Computed values

formula & space group & system & method & remark & result & experimental value \\
\hline
Mg6NiO8 & Fm-3m, No. 225 & at 300 kelvin & r²SCAN+U & - & wavenumber below which modes carry 50% of the heat in a polycrystal with 100 nm grains 167 cm-1; wavenumber below which modes carry 90% of the heat in a polycrystal with 100 nm grains 418 cm-1 & - \\
CaNiCoF6 & P4_2nm, No. 102 & - & r²SCAN+U & - & average Ca Bader charge 1.68 e; average Ni Bader charge 1.51 e; average Co Bader charge 1.56 e; average F Bader charge -0.79 e & - \\
C12H9Cl2N5OZn2 & C2/c, No. 15 & - & hybrid DFT (HSE06) & - & calculated band-gap energy 4.22 eV & - \\
Rb4Hf2B7N7F12 & P-3 & - & DFT (r2SCAN) & - & ΔHf -2.66 eV atom⁻¹ & - \\
α-MgH2 & P4_2/mnm, No. 136 & - & DFT (r2SCAN) & - & length of lattice vector a 4.472 Å; c-axis length 2.989 Å; density 1.462 g/cm^3; average nearest-neighbor distance 1.927 Å; smallest first-neighbour distance of magnesium 1.927 Å; longest Mg–neighbour distance in the first coordination sphere 1.939 Å & a = 4.503, c = 3.012 Å (α, rutile type), density 1.42 g/cm³ (β, rutile type, calculated from unit cell) \\
C14H8Br2 & P21 & - & r²SCAN+rVV10 shifted to the HSE06 gap & - & refractive index at 589 nm for light polarized along b 1.76; refractive index for 589 nm light polarised at an angle of 14° to the a-axis 2.10; refractive index at 589 nm at 10° to the c axis 2.39 & - \\
Lu2SiO5 & P21/c & - & DFT (r2SCAN) & - & static dielectric constant ε0 11.4 & - \\
LuFe2O4 & Pm & - & r²SCAN+U & has imaginary modes & maximum imaginary frequency in the phonon spectrum (given as negative) -31 cm-1; phonon cutoff frequency 722 cm-1 & - \\